| formula | symmetry | method | result | experiment |
|---|---|---|---|---|
| NaCrP2Se6 | C2 | r2SCAN+rVV10 | Cr atomic magnetic moment μ(Cr) 2.89 μ_B | - |
| MnNbTe4 | P2/m | r2SCAN+rVV10 | Mn atomic magnetic moment μ(Mn) 3.82 μ_B; Nb atomic magnetic moment μ(Nb) 0.68 μ_B | - |
| La2Ni3RuAs4 | P-4m2 | r²SCAN | Ru atomic magnetic moment μ(Ru) 0.36 μ_B | - |
| LaNiZr2N4 | Cmcm | r²SCAN | Ni atomic magnetic moment μ(Ni) 0.71 μ_B | - |
| Nb5Cr4Fe | P4/mmm | r²SCAN | Fe atomic magnetic moment μ(Fe) -1.52 μ_B | - |
| YFe3Al9 | C2/m | r²SCAN | Y atomic magnetic moment μ(Y) -0.09 μ_B | - |
| Mn2NbSe6 | C2/m | r2SCAN+rVV10 | Mn atomic magnetic moment μ(Mn) 3.41 μ_B; Nb atomic magnetic moment μ(Nb) 0.35 μ_B | - |
| SrRuO3 | R-3c | r²SCAN | Ru atomic magnetic moment μ(Ru) 1.13 μ_B; O atomic magnetic moment μ(O) 0.17 μ_B | SrRuO3 (perovskite, Pnma): ordered moment = 1.4 μB (for Ru, neutron diffraction) |
| TiVF6 | R-3 | r2SCAN+U | Ti atomic magnetic moment μ(Ti) 0.21 μ_B; V atomic magnetic moment μ(V) 2.11 μ_B | - |
| Ca2NiRh4As3 | P-4m2 | r²SCAN | Ni atomic magnetic moment μ(Ni) 0.70 μ_B | - |
| Tl2U2Se5 | Cmce | r2SCAN+rVV10 | U atomic magnetic moment μ(U) 2.00 μ_B | - |
| Fe4Ir2GaSi | P-4m2 | r²SCAN | Ir atomic magnetic moment μ(Ir) 0.33 μ_B; Ga atomic magnetic moment μ(Ga) -0.05 μ_B; Si atomic magnetic moment μ(Si) -0.05 μ_B | - |
| Co2Ge3 | C2/c | r²SCAN | Co atomic magnetic moment μ(Co) 0.09 μ_B | - |
| LaNi12 | I4/mmm | r²SCAN | La atomic magnetic moment μ(La) -0.12 μ_B | - |
| NaCr2Cl6 | C2/m | r2SCAN+U | Cr atomic magnetic moment μ(Cr) 3.15 μ_B | - |
| Li3VF6 | Pna21 | r2SCAN+U | V atomic magnetic moment μ(V) 1.53 μ_B | - |
| KAg2IrF8 | P2/m | r²SCAN | Ag atomic magnetic moment μ(Ag) 0.26 μ_B; Ir atomic magnetic moment μ(Ir) 0.57 μ_B | - |
| Pd2Pt | I4/mmm | r²SCAN | Pd atomic magnetic moment μ(Pd) 0.45 μ_B; Pt atomic magnetic moment μ(Pt) 0.43 μ_B | - |
| K3Mn2Br8 | R-3m | r2SCAN+U+rVV10 | Mn atomic magnetic moment μ(Mn) 4.23 μ_B | - |
| FeInNpO6 | P42nm | r2SCAN+U | Fe atomic magnetic moment μ(Fe) 4.01 μ_B; Np atomic magnetic moment μ(Np) 1.13 μ_B | - |
| EuBi(PO4)2 | I-4m2 | r²SCAN | Eu atomic magnetic moment μ(Eu) 5.97 μ_B | - |
| Li2PaWO6 | P-1 | r²SCAN | Pa atomic magnetic moment μ(Pa) 0.15 μ_B; W atomic magnetic moment μ(W) 0.36 μ_B | - |
| ScPuCl6 | C2/m | r2SCAN+rVV10 | Pu atomic magnetic moment μ(Pu) 4.69 μ_B | - |
| Sr2NiIr3Ge4 | P-4m2 | r²SCAN | Ni atomic magnetic moment μ(Ni) 0.35 μ_B | - |